Computed values

orthorhombic Cu5Al6 (space group #71) was studied in r2SCAN, where its cell volume equals 299.8 Å³ and its number of formula units Z equals 2. Within LDA, L12 HfPt3 (space group #221) is found to have a unit cell volume (Z = 1) of 62.03 Å³. monoclinic Eu2Os3B5 (space group #5) was studied in r2SCAN, where its unit cell volume (Z = 2) equals 285.2 Å³. Within PBEsol, cubic W2ReTc (space group #225) is found to have a unit cell volume (Z = 4) of 240.5 Å³. orthorhombic Cd3STe2 (space group #44) was studied in PBEsol, where its unit cell volume (12 atoms) equals 369.1 Å³ and its volume per atom equals 30.76 Å³. Within r2SCAN, Sr2MgPt4Sn3 (space group P-4m2) is found to have a unit-cell volume of 228.4 Å³ and a number of formula units Z of 1. monoclinic Rb6Au3BrCl2 (space group #12) was studied in r²SCAN+rVV10, where its volume of the conventional unit cell (24 atoms) equals 922.3 Å³. Within optB88-vdW, GaAlC (space group F-43m) is found to have a volume of the unit cell of 169.9 Å³ and a number of atoms in the cell of 12. Within PBEsol, cubic SrPtH3 (space group #221) is found to have a unit-cell volume of 55.00 Å³ and a number of atoms in the cell of 5. hexagonal Li2MnCr3O8 (space group #186) was studied in PBE, where its cell volume V equals 271.3 Å³ and its number of atoms in the cell equals 28. rhombohedral TlAuO2 (space group #166) was studied in r²SCAN+rVV10, where its unit cell volume (hexagonal axes) equals 192.8 Å³, its number of atoms in the cell equals 12 and its volume per atom equals 16.07 Å³. YBi12O20 (space group I23) was studied in r2SCAN, where its unit-cell volume equals 1065 Å³, its number of formula units Z equals 2 and its volume per atom equals 16.14 Å³. orthorhombic LiRhPb2 (space group #63) was studied in r2SCAN, where its unit cell volume (Z = 4) equals 347.8 Å³ and its volume per atom equals 21.74 Å³. Within PBEsol, tetragonal Ba2MgS2I2 (space group #139) is found to have a unit cell volume (Z = 2) of 429.1 Å³. Within PET-MAD-S 1.6 (machine-learned potential), rhombohedral Ag3Cu2Al2 (space group #160) is found to have a unit cell volume (hexagonal axes, Z = 3) of 319.2 Å³ and a volume per atom of 15.20 Å³. Within PET-OMat-S (machine-learned potential), rhombohedral Li4AuInGe2 (space group #166) is found to have a unit-cell volume (hexagonal axes, 24 atoms) of 389.7 Å³ and a volume per atom of 16.24 Å³.